{"formula": "SrY2Ge2", "sg": "P4/mbm", "xc": "r²SCAN", "L*": 72, "a* coordinate in CIELAB color space": 2, "CIE b*": -5, "C* (CIELAB color)": 5}
{"formula": "ScTiRhPt", "sg": "F-43m, cubic", "xc": "r²SCAN", "L*": 65, "a* coordinate in CIELAB color space": 14, "CIE b*": 2, "C* (CIELAB color)": 14}
{"formula": "CaAuGe₂", "sg": "Cmcm, orthorhombic", "xc": "r²SCAN", "L*": 71, "a* coordinate in CIELAB color space": 8, "CIE b*": -2, "C* (CIELAB color)": 9}
{"formula": "Hf₄Ir₃Cu", "sg": "Pmm2, orthorhombic", "xc": "r²SCAN", "L*": 77, "a* coordinate in CIELAB color space": -2, "CIE b*": 3, "C* (CIELAB color)": 3}
{"formula": "Ba₂NiPt₆Si", "sg": "R-3m, rhombohedral", "xc": "r²SCAN", "L*": 79, "a* coordinate in CIELAB color space": -1, "CIE b*": 1, "C* (CIELAB color)": 1}
{"formula": "Ca₂AuZn₄Ge₃", "sg": "P-4m2, tetragonal", "xc": "r²SCAN", "L*": 75, "a* coordinate in CIELAB color space": -1, "CIE b*": -4, "C* (CIELAB color)": 5}
{"formula": "Pt₂TiSn", "sg": "Cmcm, orthorhombic", "xc": "r²SCAN", "L*": 78, "a* coordinate in CIELAB color space": 1, "CIE b*": 0.00, "C* (CIELAB color)": 1}
{"formula": "Pt6Zn5Al", "sg": "Immm", "xc": "r²SCAN", "L*": 79, "a* coordinate in CIELAB color space": 1, "CIE b*": 5, "C* (CIELAB color)": 5}
{"formula": "YIn₂SnSe₄", "sg": "P2/m, monoclinic", "xc": "r2SCAN+rVV10", "L*": 69, "a* coordinate in CIELAB color space": -3, "CIE b*": -1, "C* (CIELAB color)": 3}
{"formula": "YTaRu₂", "sg": "Fm-3m, cubic", "xc": "r²SCAN", "L*": 76, "a* coordinate in CIELAB color space": 3, "CIE b*": -1, "C* (CIELAB color)": 3}
{"formula": "ZrTiSbP", "sg": "P-6m2, hexagonal", "xc": "r²SCAN", "L*": 74, "a* coordinate in CIELAB color space": 2, "CIE b*": -1, "C* (CIELAB color)": 2}
{"formula": "CaPd₈", "sg": "I4/mmm, tetragonal", "xc": "r²SCAN", "L*": 83, "a* coordinate in CIELAB color space": -1, "CIE b*": 6, "C* (CIELAB color)": 6}
{"formula": "hexagonal BaTiS3", "sg": "P63/mmc", "xc": "r²SCAN", "L*": 61, "a* coordinate in CIELAB color space": 4, "CIE b*": 6, "C* (CIELAB color)": 7}
{"formula": "Mg₂Pd₃In₂", "sg": "R-3m, rhombohedral", "xc": "r²SCAN", "L*": 86, "a* coordinate in CIELAB color space": 0.00, "CIE b*": 20, "C* (CIELAB color)": 20}
{"formula": "Ag₆SnSb", "sg": "Pmm2, orthorhombic", "xc": "r²SCAN", "L*": 84, "a* coordinate in CIELAB color space": 0.00, "CIE b*": 1, "C* (CIELAB color)": 1}
{"formula": "C15 HfCr₂", "xc": "r²SCAN", "L*": 81, "CIE b*": 4, "C* (CIELAB color)": 4}
{"formula": "Sc₄IrPt₂", "sg": "R-3m, rhombohedral", "xc": "r²SCAN", "L*": 77, "a* coordinate in CIELAB color space": -3, "CIE b*": 15, "C* (CIELAB color)": 15}
{"formula": "La2Pt4Ga5", "sg": "Fmmm", "xc": "r²SCAN", "L*": 76, "a* coordinate in CIELAB color space": -3, "CIE b*": 6, "C* (CIELAB color)": 7}
{"formula": "PaBe₁₃", "sg": "Fm-3c, cubic", "xc": "r²SCAN", "L*": 77, "a* coordinate in CIELAB color space": 0.00, "CIE b*": -2, "C* (CIELAB color)": 2}
{"formula": "BaAu₂Si₂", "sg": "Fddd, orthorhombic", "xc": "r²SCAN", "L*": 74, "a* coordinate in CIELAB color space": 0.00, "CIE b*": -1, "C* (CIELAB color)": 1}
{"formula": "Ba₂Au₆ZnSi", "sg": "Fm-3m, cubic", "xc": "r²SCAN", "L*": 63, "a* coordinate in CIELAB color space": 16, "CIE b*": -17, "C* (CIELAB color)": 24}
{"formula": "Ti₄GeSi", "sg": "P4/mcc, tetragonal", "xc": "r²SCAN", "L*": 77, "a* coordinate in CIELAB color space": 3, "CIE b*": 2, "C* (CIELAB color)": 3}
{"formula": "Y₂PtGa₃", "sg": "Fmmm, orthorhombic", "xc": "r²SCAN", "L*": 76, "a* coordinate in CIELAB color space": 1, "CIE b*": 8, "C* (CIELAB color)": 8}
{"formula": "Sr₄La₂Sb₃O₂", "sg": "I4/mmm, tetragonal", "xc": "r2SCAN+rVV10", "L*": 63, "a* coordinate in CIELAB color space": -4, "CIE b*": -2, "C* (CIELAB color)": 5}